First-principles data

r2SCAN gives TcTe2O6 [I4cm] an energy change from FM to the most stable non-FM ordering of -384 meV per magnetic atom.